Ce1 Hf1 Na2 Se4 (P2/m) by r²SCAN+rVV10 -> E_f -1.6 eV/atom
N2 O2 Ti3 (Cmmm) by DFT (r2SCAN) -> E_f -2.4 eV/atom
Cu6 Ga2 S3 Sc1 Si28 Zr17 (Amm2) by DFT (LDA) -> E_f -0.8 eV/atom
Ti5Mn4Ru (P4/mmm) by DFT (r2SCAN) -> E_f -0.3 eV/atom
Fr1 H3 K2 (P3̄m1) by r²SCAN+rVV10 -> E_f -0.3 eV/atom
CoAg5 (Cmmm) by vdW-DF2 (remark: not the ground state) -> E_f 0.2 eV/atom
Rb1 S4 Tl1 Y2 (P6̄m2) by r²SCAN+rVV10 -> E_f -2.0 eV/atom
Ag1 Cu1 In10 S16 (P4̄m2) by DFT (r2SCAN) -> E_f -0.7 eV/atom
CsCdNpSe3 (Cmcm) by r²SCAN+rVV10 -> E_f -1.5 eV/atom
MgZnInAl2 (I4mm) by rMS-RPBEl (remark: doubtful: it includes the strain energy of another functional's geometry) -> E_f 0.0 eV/atom
Ag2 Be1 Ge1 Te4 (I4̄) by DFT (r2SCAN) -> E_f -0.2 eV/atom
Cu3 S8 Ta2 Tl3 (C2) by DFT (r2SCAN) -> E_f -0.8 eV/atom
Al4 Ge5 Pt1 (P4̄m2) by DFT (r2SCAN) -> E_f -0.2 eV/atom
CuAl8 (I4/mmm) by hybrid DFT (HSE06) -> E_f 0.0 eV/atom
Co4 Fe1 Sn5 (P4/mmm) by r²SCAN+rVV10 (remark: doubtful: it includes the strain energy of another functional's geometry) -> E_f 0.3 eV/atom
Co4 Cu4 Ru1 (I4/mmm) by DFT (r2SCAN) -> E_f 0.2 eV/atom